Simulation summary

When Ca2Pd5Ga4 (space group Fmmm) is calculated with r2SCAN, the hull distance is 46 meV per atom, the atomisation energy per atom is 4.03 eV per atom, the DOS at the Fermi level is 0.39 per eV per atom, the unenhanced Sommerfeld coefficient γ is 10.1 mJ/(mol K²) and the density is 7.15 g/cm³. When MgZr5 (space group Cmmm, no. 65) is calculated with r2SCAN, the hull distance is 60 meV per atom, the atomisation energy per atom is 4.97 eV per atom, the DOS at the Fermi level is 1.04 per eV per atom, the unenhanced Sommerfeld coefficient γ is 14.76 mJ/(mol K²) and the density is 5.81 g/cm³. When Fe2IrPt (space group Cmmm) is calculated with r2SCAN, the hull distance is 13 meV per atom, the atomisation energy per atom is 5.79 eV per atom, the DOS at the Fermi level is 0.48 per eV per atom, the unenhanced Sommerfeld coefficient γ is 4.56 mJ/(mol K²), the density is 15.22 g/cm³ and the energy of formation including the spin-orbit interaction is -0.249 eV per atom. We ran r2SCAN on Y3Cu2Al4 (space group C2/m) and found that its hull distance is 40 meV per atom, its atomisation energy per atom is 4.31 eV per atom, its DOS at the Fermi level is 0.43 per eV per atom, its unenhanced Sommerfeld coefficient γ is 9.00 mJ/(mol K²) and its density is 4.58 g/cm³.